* Sn₃In₃Mg₂ in Pmmm: r²SCAN interband part of Im ε(ω) at a photon energy of 3 eV 7.3, interband part of Im ε(ω) at a photon energy of 5 eV 1.5